We ran PBEsol, harmonic on B2O3 (diboron trioxide) in I213, No. 199 and found that its lowest non-acoustic phonon frequency at Γ using the PBEsol functional (negative values denote imaginary modes) is 111 1/cm, its PBEsol wavenumber of the highest mode at q = 0 with no LO-TO correction is 1438 1/cm, its minimum phonon wavenumber over wave vectors that double the unit cell (DFT-PBEsol, negative when imaginary) is 31 1/cm, its GGA-PBEsol frequency of the leading phonon instability (negative, 0 if absent) is 0 1/cm, its maximum lattice vibrational frequency at the PBEsol level is 1496 1/cm and its PBEsol mean phonon frequency ⟨ω⟩ is 694 1/cm. When LiTiMnH6 in F-43m, No. 216 is calculated with PBEsol, harmonic, the lowest non-acoustic phonon frequency at Γ using the PBEsol functional (negative values denote imaginary modes) is 259 1/cm, the PBEsol wavenumber of the highest mode at q = 0 with no LO-TO correction is 1883 1/cm, the minimum phonon wavenumber over wave vectors that double the unit cell (DFT-PBEsol, negative when imaginary) is 171 1/cm, the GGA-PBEsol frequency of the leading phonon instability (negative, 0 if absent) is 0 1/cm, the maximum lattice vibrational frequency at the PBEsol level is 1905 1/cm and the PBEsol mean phonon frequency ⟨ω⟩ is 827 1/cm. We ran PBEsol, harmonic on Na2Pd2Sn in P-3m1, No. 164 and found that its lowest non-acoustic phonon frequency at Γ using the PBEsol functional (negative values denote imaginary modes) is 83 1/cm, its PBEsol wavenumber of the highest mode at q = 0 with no LO-TO correction is 208 1/cm, its minimum phonon wavenumber over wave vectors that double the unit cell (DFT-PBEsol, negative when imaginary) is 28 1/cm, its GGA-PBEsol frequency of the leading phonon instability (negative, 0 if absent) is 0 1/cm, its maximum lattice vibrational frequency at the PBEsol level is 217 1/cm and its PBEsol mean phonon frequency ⟨ω⟩ is 126 1/cm. We ran PBEsol, harmonic on Ac2CoGaO6 in Fm-3m and found that its lowest non-acoustic phonon frequency at Γ using the PBEsol functional (negative values denote imaginary modes) is -81 1/cm, its PBEsol wavenumber of the highest mode at q = 0 with no LO-TO correction is 728 1/cm, its minimum phonon wavenumber over wave vectors that double the unit cell (DFT-PBEsol, negative when imaginary) is 73 1/cm, its GGA-PBEsol frequency of the leading phonon instability (negative, 0 if absent) is -81 1/cm, its maximum lattice vibrational frequency at the PBEsol level is 729 1/cm and its octahedral tilt mode frequency (PBEsol, negative if imaginary) is -81 1/cm. When CsKTe3 in Cmc21, No. 36 is calculated with PBEsol, harmonic, the lowest non-acoustic phonon frequency at Γ using the PBEsol functional (negative values denote imaginary modes) is 32 1/cm, the PBEsol wavenumber of the highest mode at q = 0 with no LO-TO correction is 145 1/cm, the minimum phonon wavenumber over wave vectors that double the unit cell (DFT-PBEsol, negative when imaginary) is 22 1/cm, the GGA-PBEsol frequency of the leading phonon instability (negative, 0 if absent) is 0 1/cm, the maximum lattice vibrational frequency at the PBEsol level is 148 1/cm and the PBEsol mean phonon frequency ⟨ω⟩ is 74 1/cm. We ran PBEsol, harmonic on Pd3AuH in Pm-3m and found that its lowest non-acoustic phonon frequency at Γ using the PBEsol functional (negative values denote imaginary modes) is 125 1/cm, its PBEsol wavenumber of the highest mode at q = 0 with no LO-TO correction is 347 1/cm, its minimum phonon wavenumber over wave vectors that double the unit cell (DFT-PBEsol, negative when imaginary) is 77 1/cm, its GGA-PBEsol frequency of the leading phonon instability (negative, 0 if absent) is 0 1/cm, its maximum lattice vibrational frequency at the PBEsol level is 564 1/cm and its PBEsol mean phonon frequency ⟨ω⟩ is 192 1/cm.